Computed values

Ba2MgCu (space group No. 160) by DFT (r2SCAN) => volume of the unit cell (hexagonal axes) 507.1 Å³, number of atoms in the cell 12
BaIn2O4 (space group Fd-3m) by DFT (PBE) => volume of the unit cell 929.6 Å³, number of atoms in the cell 56
Rb2LiBi (space group No. 63) by DFT (PBEsol) => volume of the unit cell 641.8 Å³, number of formula units Z 4
Ti3Ni12Si (space group P4/mmm) by DFT (r2SCAN) => volume of the unit cell (16 atoms) 178.1 Å³
ordered PbS0.5Se0.5 (space group No. 166) by DFT (r2SCAN) => volume of the unit cell (hexagonal axes, 12 atoms) 333.6 Å³
ReRhCoSi (space group F-43m) by hybrid DFT (HSE06) => volume of the unit cell 214.8 Å³, number of formula units Z 4
Rb2CaZn2S4 (space group C2/m) by SevenNet-0 (machine-learned potential) => volume of the unit cell (18 atoms) 465.9 Å³
NbMo2Cu (space group P4/mmm) by DFT (PBEsol) => volume of the unit cell 59.49 Å³, number of atoms in the cell 4, volume per atom 14.87 Å³
RbSrCl3 (space group No. 62) by r²SCAN+rVV10 => volume of the unit cell 652.6 Å³, number of formula units Z 4
WGeSi (space group No. 129) by PET-OMat-S (machine-learned potential) => volume of the unit cell (Z = 2) 87.40 Å³
InGaAsSb (space group R3m) by DFT-LDA => volume of the unit cell (hexagonal axes) 332.4 Å³, number of atoms in the cell 12, volume per atom 27.70 Å³
B5AsP4 (space group No. 82) by r²SCAN+rVV10 => volume of the unit cell 239.8 Å³, number of atoms in the cell 20
ordered PbS0.25Se0.5Te0.25 (space group No. 6) by rev-vdW-DF2 => volume of the unit cell 243.0 Å³, number of atoms in the cell 8
Ti3Nb3Pt2 (space group No. 25) by DFT (r2SCAN) => volume of the unit cell 132.6 Å³, number of formula units Z 1
CsK2OI (space group No. 123) by r²SCAN+D4 => volume of the unit cell 167.3 Å³, number of atoms in the cell 5
ordered W0.5Mo1.5N3 (space group No. 63) by DFT (r2SCAN) => volume of the unit cell 428.8 Å³, number of atoms in the cell 40
Fe8Al2Si (space group No. 12) by DFT (r2SCAN) => volume of the unit cell (Z = 2) 263.1 Å³
YFeNi4 (space group No. 65) by DFT (PBEsol) => volume of the unit cell 159.2 Å³, number of atoms in the cell 12
Ta2CN (space group No. 160) by DFT (r2SCAN) => volume of the unit cell (hexagonal axes, 12 atoms) 132.1 Å³, volume per atom 11.01 Å³
KAc2OsSe6 (space group No. 225) by SevenNet-0 (machine-learned potential) => volume of the unit cell (Z = 4) 1139 Å³
hexagonal lanthanum sesquioxide (space group No. 164) by PET-OMat-S (machine-learned potential) => volume of the unit cell (Z = 1) 82.94 Å³
Li3VSe2Te2 (space group No. 35) by hybrid DFT (HSE06) => volume of the unit cell (16 atoms) 519.7 Å³
Ag2TiTe3 (space group Cmc21) by SevenNet-0 (machine-learned potential) => volume of the unit cell (Z = 4) 783.5 Å³
Rb5AgAs2 (space group No. 166) by WC => volume of the unit cell (hexagonal axes, 24 atoms) 847.3 Å³
C7H6N4O (space group P-1) by rVV10 => volume of the unit cell 365.8 Å³, number of formula units Z 2
La2PtAgZn4 (space group No. 38) by hybrid DFT (HSE06) => volume of the unit cell (16 atoms) 330.5 Å³
ordered K0.5Li0.5CuCl2 (space group No. 23) by SevenNet-l3i5+D3(BJ) (machine-learned potential) => volume of the unit cell (16 atoms) 356.0 Å³
MgSn (space group No. 221) by WC => volume of the unit cell (2 atoms) 48.32 Å³, volume per atom 24.16 Å³
TiCuIn (space group No. 194) by DFT (r2SCAN) => volume of the unit cell (6 atoms) 99.18 Å³
cubic antiperovskite Na3OCl by DFT (r2SCAN) => volume of the unit cell (5 atoms) 89.10 Å³
CaPbTi2O5S (space group No. 38) by DFT (PBE) => volume of the unit cell (20 atoms) 302.9 Å³, volume per atom 15.15 Å³
Sn2GeC (space group No. 115) by DFT (r2SCAN) => volume of the unit cell 87.54 Å³, number of atoms in the cell 4